First-principles data

Task: estimate the r2SCAN with the gap of HSE06, with independent particles result for VSbO5 (space group P21/c) (gap: HSE06, wavelength: 248, period: 100, width: 30, height: 150).
Answer: refractive index n of the film at 248 nm 2.26 and extinction coefficient k of the film at 248 nm 1.47